Computed values

compound  space group  functional  conventional cell volume [Å³]  number of formula units Z  volume per atom [Å³]
cubic H1 N1 Zr1  #216  MN15  122.5  4  10.21